| Formula | Symmetry | Method | Result |
|---|---|---|---|
| ordered Cd₀.₇₅Zn₀.₂₅Se | P4̄m2, tetragonal | MS1 | unit cell volume (8 atoms) 219.7 Å³; volume per atom 27.46 Å³ |
| CoCl₃F₄ | P1̄, triclinic | r2SCAN+U+rVV10 | unit cell volume 290.4 Å³; number of formula units Z 2 |
| Al₄N₃P | Cm, monoclinic | LDA | unit cell volume 197.9 Å³; number of atoms in the cell 16 |
| Ba₅CAs₂ | C2/m, monoclinic | r2SCAN | unit cell volume (Z = 4) 1532 Å³ |
| MgPb₄Te₃SSe | Cm, monoclinic | PBEsol | unit cell volume (20 atoms) 583.6 Å³ |
| La₃MoN₅ | I4/mcm, tetragonal | r2SCAN | unit cell volume (36 atoms) 564.8 Å³; volume per atom 15.69 Å³ |
| zinc-blende AlAs | F-43m | PBEsol | unit cell volume 187.5 Å³; number of formula units Z 4; volume per atom 23.44 Å³ |
| Ti₂TaNbC₃ | R3m, rhombohedral | PET-OMat-S (machine-learned potential) | unit cell volume (hexagonal axes) 254.0 Å³; number of formula units Z 3 |
| CsCl-type ruthenium monoaluminide | - | r2SCAN | unit cell volume (Z = 1) 26.52 Å³ |
| TaNbN₂ | C2, monoclinic | MACE-MPA-0 (machine-learned potential) | unit cell volume 349.2 Å³; number of formula units Z 8 |
| Cu₄FeTiO₆ | P1̄, triclinic | r2SCAN+U | unit cell volume (Z = 2) 281.3 Å³ |
| BaFCl | F4̄3m, cubic | PBE | unit cell volume (12 atoms) 337.3 Å³ |